First-principles data

Q: What does r2SCAN+rVV10 give for Ba<sub>3</sub>Pt<sub>2</sub>As<sub>4</sub> (space group #12)?
A: The energy above the convex hull is 20 meV atom⁻¹, the atomization energy per atom is 4.56 eV/atom, the D(E<sub>F</sub>) is 0.37 per eV per atom, the bare Sommerfeld coefficient is 7.83 mJ/(mol K²), the theoretical density is 7.79 g/cm^3 and the ΔH<sub>f</sub> (incl. SOC) is -1.083 eV/atom.